{"compound": "silicon-nitrogen-hydrogen glass (65 at.% Si, 25 at.% N and 10 at.% H, 2.243 g/cm3)", "method": "r²SCAN+rVV10", "remark": "a learned potential made the glass", "system pressure [GPa]": -3.1}
{"compound": "silicon-nitrogen-hydrogen glass (49 at.% Si, 11 at.% N and 40 at.% H, 1.806 g/cm3)", "method": "r²SCAN+rVV10", "remark": "a learned potential made the glass", "system pressure [GPa]": 0.6}